Calculations on α-magnesium hydride (at 1.5 GPa) with HSE06+BSE yield an E_b (lowest direct exciton) of 0.468 eV, an E_X (lowest bright state) of 5.501 eV and a refractive index at 589 nm including excitonic effects of 2.208. Experimentally, MgH2 (P42/mnm) at ambient pressure has a refractive index of 1.95 (at 589 nm, middle principal value).
With HSE06+BSE, we obtain for TiSnO4 (space group I-4m2) (+4.5% biaxial strain in the (001) plane, other dimensions held) an E_b (lowest direct exciton) of 0.712 eV, an E_X (lowest bright state) of 3.238 eV and a refractive index at 589 nm including excitonic effects of 2.370.
Calculations on sodium cadmium phosphate (NaCdPO₄) (space group I4̄) (+3% biaxial strain in the (100) plane) with HSE06+BSE yield an E_b (lowest direct exciton) of 1.209 eV, an E_X (lowest bright state) of 4.356 eV and a refractive index at 589 nm including excitonic effects of 1.671.
Calculations on calcium fluoride (CaF₂) (space group Fm3̄m) (+1% uniaxial strain along [110]) with HSE06+BSE yield an E_b (lowest direct exciton) of 1.317 eV, an E_X (lowest bright state) of 8.338 eV and a refractive index at 589 nm including excitonic effects of 1.573. When unstrained CaF2 (Fm-3m) is measured, the exciton binding energy is 1 eV (single crystal, from exciton peak to conduction band bottom, spectra accuracy about 0.6 eV, X-ray emission/quantum yield spectra) and the refractive index is 1.4 (at 4000 nm).